We ran PBEsol+DMFT on CsMoBr₆ (R3̄m) and found that its electronic heat capacity coefficient is 57.136 mJ/(mol K²).
We ran PBEsol+DMFT on a (111)-oriented film of TiAl₃ (roughly 11 Å in thickness, outermost Al sites occupied by Pt) and found that its electronic heat capacity coefficient is 6.000 mJ/(mol K²).
We ran PBEsol+DMFT on Nb₃Te₂ (I4/mmm) (uniaxial strain ε = -1.5% along [110]) and found that its electronic heat capacity coefficient is 5.880 mJ/(mol K²).
When the (110) surface plane of Ta₃Ni₂ (I4/mmm) (6.7 Å slab) is calculated with PBEsol+DMFT, the electronic heat capacity coefficient is 20.260 mJ/(mol K²).
We ran PBEsol+DMFT on Mn₅Cu (Cmmm) and found that its electronic heat capacity coefficient is 47.772 mJ/(mol K²).
When CoAu₂In₂ (P3m1) is calculated with PBEsol+DMFT, the electronic heat capacity coefficient is 16.340 mJ/(mol K²).
We ran PBEsol+DMFT on Co2PtNi2Al5 (P4/mmm) and found that its electronic heat capacity coefficient is 11.70 mJ/(mol K²).
We ran PBEsol+DMFT on Ni3Zn3Si (R-3m) and found that its electronic heat capacity coefficient is 9.051 mJ/(mol K²).